Simulation summary

Formula; Symmetry; System; Method; Result; measured
Zn2Ge2As3P; C2; T = 300 K; r2SCAN; "κ_lat 19 W m-1 K-1; lattice thermal conductivity without isotope scattering 20 W m-1 K-1; lattice thermal conductivity including grain-boundary scattering (100 nm grains) 7.5 W m-1 K-1; phonon thermal diffusivity Dph 11 mm²/s; CV per unit volume 1.74 MJ/(m³ K); heat-capacity-weighted anharmonic linewidth-to-frequency ratio in percent 0.76"; -
Mg2TaAl5; I4/mmm; -; r2SCAN; maximum ρλ over the transport axes 27.9 ×10⁻¹⁶ Ω m²; -
Cu2CdSiSe2S2; C2; (100) surface, ending in half a plane of Cu over SeS, from the bulk band edges; r2SCAN; surface ionization potential 4.89 eV; -
MgHfN2; R-3m; carriers: holes; a model fitted to full electron-phonon transport (PBEsol, on bands fitted to HSE06's, with spin-orbit coupling); p-type PF_max (averaged over directions, model fitted to full electron-phonon matrix elements) 15 μW/(cm K²); -
Mg2LaAs2; -; (10-11) film, ~10 Å thick, indexed on the ordered crystal's axes, outermost As replaced by Sb; r2SCAN-L; workfunction 4.55 eV; -
Y2GaS; Cmcm; (010) face; r2SCAN+rVV10; surface energy 0.91 J m⁻²; -
Fe2P-type Pt2Ge; P-62m; -; r2SCAN; "mass density 16.55 g/cm^3; mean NN distance 2.479 Å; a-axis length 6.720 Å; lattice parameter c 3.563 Å; mean first-shell distance at the Pt site 2.885 Å"; a = 6.68, c = 3.53 Å (Fe2P type)
Y8Ag2Zn; C2/m; -; r2SCAN; "nearest-neighbour Y–Ag distance 2.86 Å; nearest-neighbour Y–Zn distance 3.03 Å"; -